Formula & Space group & System & experiment & Theory & Result \\
\hline
Co2Zn2SnGe & Amm2 & - & - & PBEsol+DMFT & Sommerfeld coefficient 11.904 mJ/(mol K²) \\
ZrPd$_6$Al & P4/mmm & - & - & r2SCAN & E$_{hull}$ 0.0 meV atom⁻¹; E$_{coh}$ per atom 4.99 eV per atom; DOS at the Fermi level 0.28 per eV per atom; unenhanced Sommerfeld coefficient γ 5.28 mJ/(mol K²); mass per unit volume 10.3 g/cm3 \\
Ti$_2$NiCu & P4/mmm & - & - & r2SCAN & E$_{hull}$ 76 meV atom⁻¹; E$_{coh}$ per atom 4.67 eV per atom; DOS at the Fermi level 1.01 per eV per atom; unenhanced Sommerfeld coefficient γ 9.52 mJ/(mol K²); mass per unit volume 6.53 g/cm3 \\
Ti$_2$Os$_4$ZnSi & R-3m & element: Zn & - & r²SCAN, harmonic, at constant volume & molar heat capacity at constant volume at 298 K (harmonic, r²SCAN) 183.2 J/(mol K) \\
Mo2N & I41/amd & - & density 9.3 g/cm³ (β, tetragonal) & r2SCAN & E$_{hull}$ 44 meV atom⁻¹; E$_{coh}$ per atom 5.67 eV per atom; DOS at the Fermi level 0.67 per eV per atom; unenhanced Sommerfeld coefficient γ 4.74 mJ/(mol K²); mass per unit volume 9.54 g/cm3 \\
La$_4$Ag & I4/m & - & - & r2SCAN & E$_{coh}$ per atom 3.83 eV per atom; DOS at the Fermi level 1.11 per eV per atom; unenhanced Sommerfeld coefficient γ 13.15 mJ/(mol K²); mass per unit volume 6.44 g/cm3 \\
Ca2GeN2 & Cmce & - & - & r2SCAN & E$_{hull}$ 6 meV atom⁻¹; E$_{coh}$ per atom 4.49 eV per atom; DOS at the Fermi level 0.04 per eV per atom; unenhanced Sommerfeld coefficient γ 0.45 mJ/(mol K²); mass per unit volume 3.83 g/cm3 \\
LaIr4Ge6 & I-42m & - & - & r2SCAN & E$_{hull}$ 32 meV atom⁻¹; E$_{coh}$ per atom 5.60 eV per atom; DOS at the Fermi level 0.20 per eV per atom; unenhanced Sommerfeld coefficient γ 5.3 mJ/(mol K²); mass per unit volume 11.15 g/cm3; formation energy per atom including spin-orbit coupling -0.516 eV per atom \\
PuAs & Fm-3m & - & density 10.39 g/cm³ (NaCl type, X-ray density, X-ray diffraction) & r²SCAN+rVV10 & E$_{hull}$ 0.0 meV atom⁻¹; E$_{coh}$ per atom 4.75 eV per atom; DOS at the Fermi level 0.19 per eV per atom; unenhanced Sommerfeld coefficient γ 0.88 mJ/(mol K²); mass per unit volume 10.19 g/cm3; formation energy per atom including spin-orbit coupling -1.361 eV per atom \\
praseodymium formate (Pr(HCO2)3) & R3m & - & - & r2SCAN & isochoric molar heat capacity at 50 K 34 J/(mol K); isochoric molar heat capacity at 100 K 95 J/(mol K); isochoric molar heat capacity at 200 K 150 J/(mol K); isochoric molar heat capacity at 298 K 176 J/(mol K); isochoric molar heat capacity at 600 K 234 J/(mol K); isochoric molar heat capacity at 1000 K 274 J/(mol K) \\
Gd$_4$Hf$_3$O$_{12}$ & P-1 & - & - & r2SCAN & vibrational entropy at 50 K 30 J/(mol K); vibrational entropy at 100 K 108 J/(mol K); vibrational entropy at 200 K 272 J/(mol K); vibrational entropy at 298 K 408 J/(mol K); vibrational entropy at 600 K 699 J/(mol K); vibrational entropy at 1000 K 933 J/(mol K) \\
Ba$_8$AlSn$_2$ & C2/m & - & - & r2SCAN & E$_{hull}$ 41 meV atom⁻¹; E$_{coh}$ per atom 2.83 eV per atom; DOS at the Fermi level 0.29 per eV per atom; unenhanced Sommerfeld coefficient γ 7.6 mJ/(mol K²); mass per unit volume 4.43 g/cm3 \\
Zr$_2$SiAsSe$_2$ & P-4m2 & - & - & r²SCAN+rVV10 & E$_{hull}$ 41 meV atom⁻¹; E$_{coh}$ per atom 5.44 eV per atom; DOS at the Fermi level 0.32 per eV per atom; unenhanced Sommerfeld coefficient γ 4.50 mJ/(mol K²); mass per unit volume 6.48 g/cm3 \\
Fe$_2$Pt$_3$ & I4/mmm & on the lattice of Fe2Ni3 & - & PBEsol+DMFT & Sommerfeld coefficient 30.355 mJ/(mol K²) \\
BaSiAs2 & I-42d & - & - & r²SCAN+rVV10 & vibrational entropy at 50 K 21.6 J/(mol K); vibrational entropy at 100 K 56.4 J/(mol K); vibrational entropy at 200 K 108.4 J/(mol K); vibrational entropy at 298 K 144.0 J/(mol K); vibrational entropy at 600 K 210.4 J/(mol K); vibrational entropy at 1000 K 260.8 J/(mol K) \\
Fr$_2$LiEuAt$_6$ & Fm-3m & - & - & r²SCAN+rVV10 & E$_{hull}$ 17 meV atom⁻¹; DOS at the Fermi level 0.76 per eV per atom; unenhanced Sommerfeld coefficient γ 17.9 mJ/(mol K²); mass per unit volume 6.61 g/cm3; formation energy per atom including spin-orbit coupling -1.239 eV per atom \\
HfTiAl & P6$_3$/mmc & - & - & r2SCAN & E$_{hull}$ 19 meV atom⁻¹; E$_{coh}$ per atom 5.22 eV per atom; DOS at the Fermi level 0.86 per eV per atom; unenhanced Sommerfeld coefficient γ 6.06 mJ/(mol K²); mass per unit volume 7.75 g/cm3; formation energy per atom including spin-orbit coupling -0.343 eV per atom \\
Li$_3$Pu$_3$TaS$_8$ & R-3m & - & - & r2SCAN & E$_{hull}$ 62 meV atom⁻¹; E$_{coh}$ per atom 4.81 eV per atom; DOS at the Fermi level 0.48 per eV per atom; unenhanced Sommerfeld coefficient γ 16.9 mJ/(mol K²); mass per unit volume 6.04 g/cm3; formation energy per atom including spin-orbit coupling -1.719 eV per atom \\
SrMo$_3$(BO$_3$)$_4$ & P1 & - & - & r²SCAN+U & isochoric molar heat capacity at 50 K 42 J/(mol K); isochoric molar heat capacity at 100 K 126 J/(mol K); isochoric molar heat capacity at 200 K 244 J/(mol K); isochoric molar heat capacity at 298 K 316 J/(mol K); isochoric molar heat capacity at 600 K 424 J/(mol K); isochoric molar heat capacity at 1000 K 466 J/(mol K) \\
calcium fluoride (CaF2) & P4$_2$/mnm & - & CaF2 (fluorite, Fm-3m): standard entropy 68.87 J/(mol K) (298 K) & r2SCAN & vibrational entropy at 50 K 6.3 J/(mol K); vibrational entropy at 100 K 21.9 J/(mol K); vibrational entropy at 200 K 53.7 J/(mol K); vibrational entropy at 298 K 78.3 J/(mol K); vibrational entropy at 600 K 126.9 J/(mol K); vibrational entropy at 1000 K 164.4 J/(mol K) \\
tetragonal LaMgAu₂Zn & I4̄m2, No. 119 & - & - & r2SCAN & E$_{hull}$ 5 meV atom⁻¹; E$_{coh}$ per atom 3.47 eV per atom; DOS at the Fermi level 0.58 per eV per atom; unenhanced Sommerfeld coefficient γ 6.85 mJ/(mol K²); mass per unit volume 9.50 g/cm3; formation energy per atom including spin-orbit coupling -0.698 eV per atom \\
Ir$_8$PdPt & P4/m & - & - & PBEsol+DMFT & Sommerfeld coefficient 28.08 mJ/(mol K²) \\
Sr$_3$Ga$_2$Ge$_4$ & C2/m & - & - & r2SCAN & E$_{hull}$ 27 meV atom⁻¹; E$_{coh}$ per atom 3.54 eV per atom; DOS at the Fermi level 0.41 per eV per atom; unenhanced Sommerfeld coefficient γ 8.73 mJ/(mol K²); mass per unit volume 5.08 g/cm3 \\
HfPt2 & Cmcm & - & - & r2SCAN & E$_{hull}$ 64 meV atom⁻¹; E$_{coh}$ per atom 7.02 eV per atom; DOS at the Fermi level 0.53 per eV per atom; unenhanced Sommerfeld coefficient γ 3.75 mJ/(mol K²); mass per unit volume 18.42 g/cm3; formation energy per atom including spin-orbit coupling -1.079 eV per atom \\
Rb$_2$Sc$_2$InTe$_6$ & C2/m & - & - & r²SCAN+rVV10 & E$_{hull}$ 103 meV atom⁻¹; E$_{coh}$ per atom 3.62 eV per atom; DOS at the Fermi level 0.40 per eV per atom; unenhanced Sommerfeld coefficient γ 10.2 mJ/(mol K²); mass per unit volume 4.78 g/cm3; formation energy per atom including spin-orbit coupling -1.094 eV per atom \\
Ba$_8$PtN$_2$ & C2/c & - & - & r²SCAN+rVV10 & E$_{hull}$ 71 meV atom⁻¹; E$_{coh}$ per atom 3.52 eV per atom; DOS at the Fermi level 0.54 per eV per atom; unenhanced Sommerfeld coefficient γ 13.9 mJ/(mol K²); mass per unit volume 4.03 g/cm3; formation energy per atom including spin-orbit coupling -0.458 eV per atom \\
Ti$_3$InN & Pm-3m & - & - & r2SCAN & isochoric molar heat capacity at 50 K 21.0 J/(mol K); isochoric molar heat capacity at 100 K 58.0 J/(mol K); isochoric molar heat capacity at 200 K 93.0 J/(mol K); isochoric molar heat capacity at 298 K 107.0 J/(mol K); isochoric molar heat capacity at 600 K 119.5 J/(mol K); isochoric molar heat capacity at 1000 K 123.0 J/(mol K) \\
D022 niobium trialuminide (NbAl3) & - & - & - & r2SCAN & lowest optical phonon frequency at Γ (imaginary shown as negative) 175.0 cm^-1; orientation-averaged linear thermal expansion coefficient α$_L$(300 K) 8.300 10⁻⁶/K; basal-plane linear expansion coefficient α$_⊥$ at room temperature 7.737 10⁻⁶/K; CTE ∥ c at room temperature 9.425 10⁻⁶/K; thermodynamic Grüneisen parameter γ$_{th}$ at room temperature 1.487; heat capacity C$_p$ at room temperature 87.84 J/(mol K) \\
W$_2$Mn$_{21}$C$_6$ & Fm-3m & - & - & r2SCAN & E$_{hull}$ 102 meV atom⁻¹; E$_{coh}$ per atom 4.44 eV per atom; DOS at the Fermi level 0.41 per eV per atom; unenhanced Sommerfeld coefficient γ 28.1 mJ/(mol K²); mass per unit volume 8.69 g/cm3; formation energy per atom including spin-orbit coupling 0.026 eV per atom \\
Zr$_5$AgBi$_3$ & P6$_3$/mcm & - & - & r2SCAN & E$_{hull}$ 0.0 meV atom⁻¹; E$_{coh}$ per atom 4.67 eV per atom; DOS at the Fermi level 0.46 per eV per atom; unenhanced Sommerfeld coefficient γ 9.72 mJ/(mol K²); mass per unit volume 9.74 g/cm3; formation energy per atom including spin-orbit coupling -0.396 eV per atom \\
rubidium tetrathiophosphate (Rb3PS4) & Pnma & - & - & r²SCAN+rVV10 & vibrational entropy at 50 K 55.2 J/(mol K); vibrational entropy at 100 K 128.0 J/(mol K); vibrational entropy at 200 K 229.6 J/(mol K); vibrational entropy at 298 K 298.4 J/(mol K); vibrational entropy at 600 K 430.4 J/(mol K); vibrational entropy at 1000 K 530.4 J/(mol K) \\
Mg$_5$Rh$_4$Pt & P4/mmm & - & - & r2SCAN & E$_{hull}$ 12 meV atom⁻¹; E$_{coh}$ per atom 4.16 eV per atom; DOS at the Fermi level 0.39 per eV per atom; unenhanced Sommerfeld coefficient γ 9.1 mJ/(mol K²); mass per unit volume 8.14 g/cm3; formation energy per atom including spin-orbit coupling -0.553 eV per atom \\